Simulation summary

amorphous Te-As-Ge-Sb (17 at.% As, 15 at.% Ge and 5 at.% Sb, balance Te) by r2SCAN+rVV10 (remark: a learned potential made the glass; this method failed its lab check; its conductivities tend to be low) -> Allen–Feldman thermal conductivity κAF at 300 K 0.129 W m⁻¹ K⁻¹, 300 K thermal diffusivity 0.108 mm²/s
amorphous HfSiON (23.3 at.% Hf, 14.3 at.% Si, 36.8 at.% O and 25.6 at.% N) by r2SCAN+rVV10 (remark: a learned potential made the glass; this method failed its lab check; its conductivities tend to be low) -> Allen–Feldman thermal conductivity κAF at 300 K 0.703 W m⁻¹ K⁻¹, 300 K thermal diffusivity 0.305 mm²/s
amorphous Nb58Si42 oxide by r2SCAN+rVV10 (remark: a learned potential made the glass; the cells have voids; this method failed its lab check; its conductivities tend to be low) -> Allen–Feldman thermal conductivity κAF at 300 K 0.693 W m⁻¹ K⁻¹, 300 K thermal diffusivity 0.378 mm²/s
amorphous silicon calcium boron aluminum oxide (Ca/(Si+Ca+B+Al) = 0.22, B/(Si+Ca+B+Al) = 0.14, Al/(Si+Ca+B+Al) = 0.13) by r2SCAN+rVV10 (remark: a learned potential made the glass; this method failed its lab check; its conductivities tend to be low) -> Allen–Feldman thermal conductivity κAF at 300 K 0.811 W m⁻¹ K⁻¹, 300 K thermal diffusivity 0.437 mm²/s